[DFT (r2SCAN)] Sc3NiAl2 in P4/mmm, No. 123: elastic constant (C11) = 135 GPa, elastic constant (C12) = 63.0 GPa, elastic constant (C13) = 84.3 GPa, elastic constant (C33) = 86.7 GPa, elastic constant (C44) = 69.9 GPa, elastic constant (C66) = 81.0 GPa
[DFT (r2SCAN)] copper hydroxyphosphate (Cu2(PO4)(OH)) in P21/c, No. 14, 300 K: frequency below which heat is carried in 100 nm grains (50%) = 64 cm-1, frequency below which heat is carried in 100 nm grains (90%) = 319 cm-1
[r2SCAN+rVV10] C13H18O2 in P-1, No. 2: bulk modulus = 13 GPa
[DFT (r2SCAN)] Mn5Ga2Si in I4/mmm, No. 139: energy of formation = -0.21 eV/atom
[DFT-PBEsol] SrMoAsO6 in P312 (remark: without LO-TO splitting): top optical phonon = 723 cm-1
[r2SCAN+U+rVV10] CoSb2F8 in C2/m: effective density of valence states at 300 K = 3.3e+20 per cm³, distance to the next valence band of its spin = 0.24 eV, distance to the valence top of the other spin = 0.14 eV
[DFT (r2SCAN)] Ca4PdAu in C2/c, No. 15: absorption of a small sphere in water (400 to 700 nm) = 52 μm²/μm³, absorption of a small sphere in water (700 to 1350 nm) = 5.8 μm²/μm³
[DFT (r2SCAN)] ScPt2Si3 in C2/m, No. 12: states at the Fermi level per eV per atom of its element (Sc 3d) = 0.64, states at the Fermi level per eV per atom of its element (Pt 5d) = 0.35, states at the Fermi level per eV per atom of its element (Si 3p) = 0.24
[r2SCAN+rVV10] film of tetragonal TiAl3(112) on monoclinic SnNb2O6(100) (remark: this method failed a lab check: work of separation): work of separation = 0.94 J/m²
[DFT (r2SCAN)] Bi4F15 in R-3c, No. 167: volume = 15.6 Å³/atom
[DFT (r2SCAN)] FeCu2Al3 in P4/mmm, No. 123: volume = 12.5 Å³/atom
[DFT (r2SCAN)] Li10Ni9Ta4O24 in P1: energy of formation = -2.11 eV/atom
[DFT (r2SCAN)] Ru3Se8 in R-3: log moment slope with log volume = 20.8, hydrostatic bulk modulus = 86.8 GPa
[BEEF-vdW] WNb4 in P-1, No. 2: density of states within about 0.4 eV of the Fermi level = 1.221 states/eV per atom
[DFT (r2SCAN)] Ag2SnBi in P3m1: volume = 24.5 Å³/atom
[r2SCAN with HSE06 band edges] Y4Ti3GeO14 in R-3m, No. 166, vanadium substituting for titanium: transition level above valence band (+1/0) = 2.35 eV, transition level below conduction band (+1/0) = 2.14 eV, transition level above valence band (0/-1) = 3.15 eV, transition level below conduction band (0/-1) = 1.34 eV
[r2SCAN+U] AlWO4 in Cmmm, No. 65: shear modulus = 130 GPa, Young's modulus = 331 GPa, Poisson ratio = 0.28, density = 7.56 g/cm³, hydrostatic bulk modulus = 248 GPa, universal anisotropy index = 1.4; vs experiment: AlWO4 (C2/m): density 7.69 g/cm³ (single crystal)
[DFT (r2SCAN)] CuS2O7 in P-1, No. 2, at p = 3 GPa: net moment = 0.10 μB/atom
[DFT (r2SCAN)] GeP2Se6 in R3, No. 146: powder d = 19.8 pm/V, largest d with pump and harmonic polarised alike = 38.3 pm/V, Miller ratio = 0.029 pm/V
[DFT (r2SCAN)] silver indium sulfide (AgInS2) in R-3m, No. 166: field gradient Vzz (S) = -0.61 ×10²¹ V/m², field gradient's asymmetry (S) = 0.00, quadrupole coupling size (S) = 1.03 MHz, highest NQR line (S) = 0.514 MHz
[DFT-PBEsol] Mg6S5 in C2/m, No. 12: volume = 18.3 Å³/atom
[DFT (r2SCAN)] ZnTi(SO4)3 in R3c: powder d = 4.21 pm/V, largest d with pump and harmonic polarised alike = 6.09 pm/V, Miller ratio = 0.417 pm/V
[r2SCAN+rVV10] Sr3SbN in P63/mmc, No. 194: mean Bader charge (Sr) = 1.34 e, mean Bader charge (Sb) = -2.10 e, mean Bader charge (N) = -1.93 e
[DFT (r2SCAN)] magnesium oxide (MgO), boron substituting for magnesium adjacent to gallium substituting for magnesium (BMg–GaMg): transition level above valence band (+2/0) = 4.25 eV